TiZn2Si in P4/mmm was studied in r2SCAN meta-GGA, where its nearest neighbours (Ti–Si) equals 2.66 Å and its nearest neighbours (Zn–Zn) equals 2.66 Å.

Within vdW-DF-C09, CoIr3 in Pm-3m, No. 221 (biaxially strained by -1.2% in the (001) plane) is found to have a density of states within about 0.2 eV of the Fermi level of 1.366 states/eV per atom, a mean Fermi velocity of 4.166 10⁵ m/s, an energy relative to the unstrained cell of 6.109 meV/atom and a mean in-plane stress, positive in tension of -6.603 GPa.

Within HSE06 hybrid DFT, Ba2O6ScTa in C2/m, No. 12 is found to have a mean distance from the Sc site to its 6 nearest neighbours of 2.120 Å.

Br6CdMn2 in P-31m, No. 162 was studied in r²SCAN+U+rVV10, where its bulk modulus equals 22 GPa.

Co3Rh in Pm-3m, No. 221 was studied in r2SCAN meta-GGA, where its electrons per atom (filled shells, Co 3d) equals 7.7, its band centre from the Fermi level (filled shells, Co 3d) equals -2.93 eV, its electrons per atom (filled shells, Rh 4d) equals 8.4 and its band centre from the Fermi level (filled shells, Rh 4d) equals -3.16 eV.

CuLaSb2 in P4/nmm, No. 129 was studied in r²SCAN+rVV10, where its states at the Fermi level per eV per atom of its element (La 5d) equals 0.27, its states at the Fermi level per eV per atom of its element (La 4f) equals 0.11, its states at the Fermi level per eV per atom of its element (Cu 3d) equals 0.12, its states at the Fermi level per eV per atom of its element (Sb 5s) equals 0.027 and its states at the Fermi level per eV per atom of its element (Sb 5p) equals 0.41.

K2Li2Se4Ti in I-42m, No. 121 was studied in r²SCAN+rVV10, where its electron mass (in the ab plane) equals 1.9 m_e and its electron mass (along c) equals 4.8 m_e.

HgS2Te3Zn4 in R3m, No. 160 was studied in PET-OMAD-S (machine-learned potential), where its volume equals 25 Å³ per atom.